DFT results

Task: estimate the r²SCAN result for TiCu$_4$Se$_4$ (space group #121).
Answer: maximum longitudinal piezoelectric stress coefficient 0.11 C/m2, maximum longitudinal piezoelectric strain constant 1.6 pC/N, largest piezoelectric shear constant d 4.0 pC/N, absolute hydrostatic piezoelectric constant d$_h$ 0.0 pC/N, largest longitudinal piezoelectric voltage constant 16.9 mV m/N and maximum thickness-mode electromechanical coupling coefficient k_t² 0.1 %

Task: estimate the r2SCAN and HSE06 result for tetragonal CoNa5O2S (space group P4/mmm).
Answer: low-frequency dielectric constant 9.6